First-principles data

Calculations on FNZn2 in I-42d, #122 with r2SCAN yield a maximum Pockels coefficient r_max of 4.96 pm/V, a (n³r)_max of 48.6 pm/V and a maximum electro-optic figure of merit n³r/ε (ε along the field) of 3.34 pm/V. With r2SCAN, we obtain for Ga3AlP4 in P-43m a maximum Pockels coefficient r_max of 1.47 pm/V, a (n³r)_max of 38.6 pm/V, a maximum electro-optic figure of merit n³r/ε (ε along the field) of 3.53 pm/V and an index of refraction of 2.973. Calculations on SrZnOS in Cmc21 with r2SCAN yield a maximum Pockels coefficient r_max of 1.42 pm/V, a (n³r)_max of 11.3 pm/V and a maximum electro-optic figure of merit n³r/ε (ε along the field) of 1.40 pm/V. With r2SCAN, we obtain for Al3Ca3O14SbSi2 in P321, #150 a maximum Pockels coefficient r_max of 1.33 pm/V, a (n³r)_max of 6.73 pm/V and a maximum electro-optic figure of merit n³r/ε (ε along the field) of 0.50 pm/V. With r2SCAN, we obtain for BaGe3O9Zr in P-6c2, #188 a maximum Pockels coefficient r_max of 0.95 pm/V, a (n³r)_max of 5.14 pm/V and a maximum electro-optic figure of merit n³r/ε (ε along the field) of 0.53 pm/V. With r2SCAN and r2SCAN+rVV10, we obtain for AsMg2P3Sn2 in C2, #5 a maximum Pockels coefficient r_max of 3.58 pm/V, a (n³r)_max of 87.8 pm/V and a maximum electro-optic figure of merit n³r/ε (ε along the field) of 8.01 pm/V. With r2SCAN and r2SCAN+rVV10, we obtain for ordered SiTe0.5Se1.5 in Cm, #8 a maximum Pockels coefficient r_max of 0.94 pm/V, a (n³r)_max of 8.12 pm/V and a maximum electro-optic figure of merit n³r/ε (ε along the field) of 1.80 pm/V. With r2SCAN and r2SCAN+rVV10, we obtain for CdHgMg2Se4 in I-42m, #121 a maximum Pockels coefficient r_max of 6.02 pm/V, a (n³r)_max of 84.8 pm/V and a maximum electro-optic figure of merit n³r/ε (ε along the field) of 8.34 pm/V. Calculations on hexagonal Al2CaO4 with r2SCAN yield a maximum Pockels coefficient r_max of 1.00 pm/V, a (n³r)_max of 4.54 pm/V and a maximum electro-optic figure of merit n³r/ε (ε along the field) of 0.54 pm/V.